At the r2SCAN level, the Sr-Pt-Zn compound SrPtZn (space group Cmcm) shows a volume of 21.9 Å³/atom.
At the rVV10 level, Hf2ZrTiAsS7 (space group P1) (long dopant–dopant distance) shows an interaction energy of the pair (negative for attraction) of -0.446 eV.
According to r2SCAN, the W-Ir compound WIr2 (space group Cmcm) has an electrons per atom (filled shells, W 5d) of 4.9, a band centre from the Fermi level (filled shells, W 5d) of -3.57 eV, an electrons per atom (filled shells, Ir 5d) of 7.8 and a band centre from the Fermi level (filled shells, Ir 5d) of -3.83 eV.
According to r²SCAN+rVV10, CuSe6F2 (space group P-1) has a mean electron effective mass of 2.10 m_e.
According to HSE06 + spin-orbit coupling, hole transport in gold aluminum sulfide (AuAlS2) (space group P63/mmc) has a highest power factor over relaxation time (300 K) of 22 ×10¹⁰ W/(m K² s), a highest power factor over relaxation time (600 K) of 78 ×10¹⁰ W/(m K² s) and a highest power factor over relaxation time (900 K) of 120 ×10¹⁰ W/(m K² s).
According to r²SCAN+rVV10, C7H12CuN5S3 (space group P21/m) has an electrons per atom (filled shells, H 1s) of 0.6, a band centre from the valence band top (filled shells, H 1s) of -7.16 eV, an electrons per atom (filled shells, S 3p) of 4.4 and a band centre from the valence band top (filled shells, S 3p) of -2.65 eV.
At the r²SCAN+U level, Sr3Fe2ScO9 (space group P-3m1) shows a log moment slope with log volume of 0.60 and a hydrostatic bulk modulus of 151 GPa.
According to HSE06, silver iridium chloride (Ag2IrCl8) (space group C2/m) has a calculated band gap of 0.95 eV.